Computed values

DFT (PBEsol) run on LaScGeO5 (space group C2/c) finished: unit-cell volume = 426.7 Å³, number of formula units Z = 4, volume per atom = 13.33 Å³
PBEsol+D3(BJ) run on GaAlP2 (space group #156) finished: unit-cell volume = 241.1 Å³, number of formula units Z = 3, volume per atom = 20.09 Å³
SCAN run on SnGe (space group F-43m) finished: unit-cell volume = 230.6 Å³, number of formula units Z = 4
r2SCAN+U run on CaFeSi2O6 (space group #15) finished: unit-cell volume (Z = 4) = 452.4 Å³, volume per atom = 11.31 Å³
r2SCAN meta-GGA run on Zr3PtNiCuAl3 (space group P-6) finished: unit-cell volume = 150.2 Å³, number of formula units Z = 1, volume per atom = 16.69 Å³
SevenNet-l3i5 (machine-learned potential) run on Be2HgSSe2 (space group Cmc21) finished: unit-cell volume = 476.7 Å³, number of atoms in the cell = 24
r2SCAN meta-GGA run on cubic Laves phase YAl2 finished: unit-cell volume (24 atoms) = 484.1 Å³
r2SCAN meta-GGA run on Pb(HCO2)2 (space group #18) finished: unit-cell volume (Z = 2) = 236.2 Å³, volume per atom = 13.12 Å³